Computed values

* CoPt<sub>2</sub> in I4/mmm, no. 139, +2% biaxial strain in the (001) plane, other dimensions held: MEAM (force field) strain energy 18.52 meV atom⁻¹, ⟨σ<sub>∥</sub>⟩ (tension positive) 9.983 GPa